Calculated properties

InGa (Fd-3m); TM; conventional cell volume 341.1 Å³; number of formula units Z 8; volume per atom 21.32 Å³
LaTaNbIr2 (F222); HISS; unit cell volume 419.1 Å³; number of atoms in the cell 20
RbKCd2As2 (C2/m); GAM; volume of the unit cell 413.2 Å³; number of formula units Z 2; volume per atom 34.43 Å³
Y4AlN3 (P63/mmc); r2SCAN+rVV10; cell volume 277.6 Å³; number of atoms in the cell 16; volume per atom 17.35 Å³
AgSbS2 (Pnma); HSE06+D3; unit cell volume (Z = 4) 372.2 Å³; volume per atom 23.26 Å³
Pt2Se3Te (P21/m); rVV10; unit cell volume (12 atoms) 277.4 Å³; volume per atom 23.11 Å³
Mn2Fe3Pt2Ni3 (P4/mmm); PET-OMat-S (machine-learned potential) (remark: not the ground state); cell volume V 127.9 Å³; number of atoms in the cell 10
Sc5InAlN7 (Cm); r2SCAN meta-GGA; unit cell volume (Z = 2) 314.1 Å³
YOs3B2 (P6/mmm); BEEF-vdW; unit cell volume (6 atoms) 81.23 Å³
Sn3Se3S (Cmcm); r2SCAN+rVV10; volume of the conventional unit cell 742.3 Å³; number of atoms in the cell 28
GeSe2 (P3121); r2SCAN meta-GGA; unit-cell volume 246.4 Å³; number of formula units Z 3
Mg14InSb (P-6m2); MACE-MPA-0 (machine-learned potential); unit cell volume 366.9 Å³; number of formula units Z 1; volume per atom 22.93 Å³
BaSc2O2 (I4/mmm); BLYP; unit cell volume 250.2 Å³; number of atoms in the cell 10; volume per atom 25.02 Å³
SrMnHf2O6 (Pmn21); r2SCAN+U; unit cell volume (20 atoms) 254.6 Å³
TaP (Fm-3m); mBEEF; unit cell volume 125.2 Å³; number of formula units Z 4
(NS2Cl4)2(SO4) (P1); r2SCAN+D4; cell volume 415.7 Å³; number of formula units Z 1
TiNi (P4/mmm); PET-OMat-S (machine-learned potential); cell volume 27.12 Å³; number of atoms in the cell 2; volume per atom 13.56 Å³
Ga2AlN3 (P-3m1); PBE+rVV10L; unit cell volume 55.40 Å³; number of atoms in the cell 6
Ba2SiO4 (Fddd); MACE-MPA-0 (machine-learned potential); conventional cell volume (Z = 8) 1019 Å³; volume per atom 18.20 Å³
zircon-type ScPO4 (I41/amd); r2SCAN meta-GGA; volume of the conventional unit cell (Z = 4) 251.8 Å³
Mg2AgAl (P63/mmc); MS-PBEl; cell volume V (8 atoms) 156.2 Å³; volume per atom 19.52 Å³
InB3N4 (Pmm2); rev-vdW-DF2; cell volume (Z = 1) 91.26 Å³; volume per atom 11.41 Å³
C10H8N3O6V (C2); r2SCAN+D3(BJ)-ATM; cell volume (56 atoms) 553.7 Å³
ScZrSi4 (F-43m); MACE-MPA-0 (machine-learned potential); volume of the conventional unit cell 378.1 Å³; number of atoms in the cell 24